Computed values

According to DFT (r2SCAN), AmZnSbO in P4/nmm, no. 129 has a nearest-neighbour Am–O distance of 2.34 angstrom and a nearest-neighbour Zn–Sb distance of 2.71 angstrom.
According to r2SCAN + spin-orbit coupling, Cs2TlPaS4 in P2/m, No. 10 has a spin-orbit-induced spin splitting in the valence band of 0.00 meV, a valence-band spin-splitting coefficient α of 0.00 eV Å, a spin-splitting energy ΔE (CB) of 0.00 meV and a SOC-induced spin-splitting parameter α (conduction band) of 0.00 eV Å.
At the r2SCAN+rVV10 level, Y2Sb in P4/nmm shows a DOS at the Fermi level (SOC included) of 0.62 per eV per atom.
According to r2SCAN shifted to the HSE06 gap, Ga$_{3}$O$_{3}$N in Pm, no. 6 has a real part of the refractive index for E ∥ a at 589 nm of 1.90, a n(589 nm, E ⊥ ab) of 1.92 and a n (E ∥ b, λ = 589 nm) of 1.93.
At the DFT (r2SCAN) level, Sc4Pd2CuZn in R-3m shows a lightness in the CIE L*a*b* color space of 67, a CIELAB a* (+ red, − green) of 13, a b* coordinate in CIELAB colour space of 13 and a chroma C* of 18.
At the DFT (r2SCAN) level, BaRh2Zn3 in P6/mmm shows a plasma energy of 3.03 eV, a Fermi-surface rms average of v$_{F}$ of 5.26 ×10⁵ m/s, an electrical resistivity times electron MFP of 30.1 ×10⁻¹⁶ Ω m², a minimum plasma energy ħω_p of 2.80 eV, a largest principal value of ω$_{p}$ of 3.43 eV and an electrical resistivity times electron mean free path (ρ·λ) for transport along the best axis of 24.4 ×10⁻¹⁶ Ω m².
According to r2SCAN with HSE06 band edges, interstitial O in Sr2RhTaO6 in I4/m (in the growth that favours it most) (remark: further charges may be stable) has an E$_{f}$(q = 0, E$_{F}$ = E$_{VBM}$) of 2.73 eV, an E$_{f}$(q = -1, E$_{F}$ = E$_{VBM}$) of 4.33 eV and an E$_{f}$(q = -2, E$_{F}$ = E$_{VBM}$) of 6.05 eV.
According to DFT (r2SCAN), Mn7GeN2 in P4/mmm has an ε$_{2}$^inter(0.5 eV) of 48, an ε$_{2}$^inter(0.75 eV) of 35, an ε$_{2}$^inter(1 eV) of 24, an ε$_{2}$^inter(1.25 eV) of 21, an ε$_{2}$^inter(1.5 eV) of 19 and an ε$_{2}$^inter(2 eV) of 17.
According to DFT (r2SCAN), BiAlO$_{4}$ in Cmmm, no. 65 has a high-frequency dielectric constant of 5.44, an ε$_{ion}$ of 8.75, a refr. index of 2.33, an optical birefringence of 0.449, a R (below E$_{g}$) of 0.160 and an optical polarizability of 9.54 Å³ per formula unit.
At the LAK level, NbS$_{2}$Cl$_{2}$ in C2/m, no. 12 shows a ΔE$_{f}$ of -1.3 eV/atom.
According to DFT (PBEsol), Mg12Zn2In3Ga in P-6 (+2% biaxial strain in the (10-10) plane) has a calculated E$_{gap}$ of 0.0 eV.
At the r2SCAN+rVV10 level, hexagonal Rb$_{2}$MnF$_{6}$ (no spin) (remark: doubtful: it includes the strain energy of another functional's geometry) shows a total energy relative to the ferromagnetically initialized calculation of 3048 meV per Mn atom.
At the DFT (r2SCAN) level, Ba$_{3}$GeO$_{5}$ in I4/mcm, no. 140 shows a K/G of 1.99, a longitudinal acoustic velocity of 4.65 km s⁻¹, a shear wave velocity of 2.56 km s⁻¹, an average sound speed v$_{avg}$ of 2.85 km s⁻¹, a Θ$_{D}$ of 328 K and an amorphous limit of the lattice thermal conductivity of 0.81 W/mK.
At the r2SCAN+rVV10 with HSE06 band edges level, a Cd-site vacancy in CdS in P6$_{3}$mc, no. 186 (site 2b at 1/3 2/3 0.25) (remark: further charges may be stable) shows a zero-phonon transition energy for electron capture by the q = -1 defect of 0.95 eV, a relaxation energy for electron capture in charge state -1 of 0.44 eV, an average phonon energy for electron capture in charge state -1 of 18 meV, a Huang–Rhys factor (lower bound) for electron capture in the -1 charge state of 24.0, a classical barrier for nonradiative electron capture in the -1 charge state of 0.15 eV and an emission peak energy for radiative electron capture in charge state -1 of 0.51 eV.
At the DFT (r2SCAN) level, ScMgPd$_{2}$Ga$_{2}$ in P-3m1, no. 164 shows a bulk modulus of 105 GPa.
At the DFT (r2SCAN) level, FeCoAl in I4mm (remark: doubtful) shows a lowest ω$_{opt}$(Γ) (< 0 if imaginary) of 251.5 cm-1.